First-principles data

monoclinic Cu₂MgSiSeS₃ (#8), Mn(Mg), under the most favorable growth conditions for the defect by r²SCAN with HSE06 band edges => formation energy with Fermi level at valence band top (charge -1) 2.63 eV, formation energy with Fermi level at valence band top (charge -2) 5.87 eV
KNaLaNbO5 (P4/nmm), Ba on K's site, in the growth that favours it most by r²SCAN with HSE06 band edges (remark: further charges may be stable) => formation energy with Fermi level at valence band top (charge +1) -3.59 eV
chalcopyrite-type ZnSiP₂, Cr(Zn), under the most favorable growth conditions for the defect by r²SCAN with HSE06 band edges => formation energy with Fermi level at valence band top (charge +2) 0.36 eV, formation energy with Fermi level at valence band top (charge +1) 0.32 eV, formation energy with Fermi level at valence band top (charge 0) 0.95 eV, formation energy with Fermi level at valence band top (charge -1) 2.38 eV
beta-NaGaO₂, Ga(Na), under the most favorable growth conditions for the defect by r²SCAN with HSE06 band edges (remark: further charges may be stable) => formation energy with Fermi level at valence band top (charge +2) -5.10 eV, formation energy with Fermi level at valence band top (charge +1) -1.75 eV, formation energy with Fermi level at valence band top (charge 0) 1.63 eV
chalcopyrite MgGeSb₂, As(Ge), under the most favorable growth conditions for the defect by r²SCAN+rVV10 with HSE06 band edges => formation energy with Fermi level at valence band top (charge +1) 0.94 eV, formation energy with Fermi level at valence band top (charge 0) 1.48 eV, formation energy with Fermi level at valence band top (charge -1) 2.33 eV
monoclinic Cu₃PSe₃S (#8), Se(S), under the most favorable growth conditions for the defect by r²SCAN with HSE06 band edges => formation energy with Fermi level at valence band top (charge 0) -0.04 eV
tetragonal CaMg₃SiN₄ (#88), Sm(Ca), under the most favorable growth conditions for the defect by r²SCAN with HSE06 band edges (remark: further charges may be stable) => formation energy with Fermi level at valence band top (charge +1) -2.00 eV, formation energy with Fermi level at valence band top (charge 0) 1.18 eV, formation energy with Fermi level at valence band top (charge -1) 5.44 eV, formation energy with Fermi level at valence band top (charge -2) 9.53 eV
orthorhombic KNaTe (#62), Hᵢ, under the most favorable growth conditions for the defect by r²SCAN+rVV10 with HSE06 band edges => formation energy with Fermi level at valence band top (charge +1) 0.65 eV, formation energy with Fermi level at valence band top (charge 0) 2.38 eV, formation energy with Fermi level at valence band top (charge -1) 3.88 eV
tetragonal BeZnGe₂As₄ (#82), Zn(Be), under the most favorable growth conditions for the defect by r²SCAN with HSE06 band edges => formation energy with Fermi level at valence band top (charge 0) 0.04 eV
orthorhombic Ba₅Si₂N₆ (#19), Co(Si), 4a site at x = 0.19, y = 0.63, z = 0.81, in equilibrium with the competing phases the host would decompose into by r²SCAN with HSE06 band edges (remark: further charges may be stable) => formation energy with Fermi level at valence band top (charge +1) -0.12 eV, formation energy with Fermi level at valence band top (charge 0) 1.10 eV, formation energy with Fermi level at valence band top (charge -1) 2.65 eV, formation energy with Fermi level at valence band top (charge -2) 4.84 eV
CdZnSi2P4 (I-4), O on P's site, in the growth that favours it most by r²SCAN with HSE06 band edges => formation energy with Fermi level at valence band top (charge +1) 0.97 eV, formation energy with Fermi level at valence band top (charge 0) 2.83 eV, formation energy with Fermi level at valence band top (charge -1) 4.08 eV
norsethite BaMg(CO₃)₂ (#167), Oᵢ, under the most favorable growth conditions for the defect by r²SCAN with HSE06 band edges (remark: further charges may be stable) => formation energy with Fermi level at valence band top (charge 0) 2.91 eV, formation energy with Fermi level at valence band top (charge -1) 5.43 eV, formation energy with Fermi level at valence band top (charge -2) 8.04 eV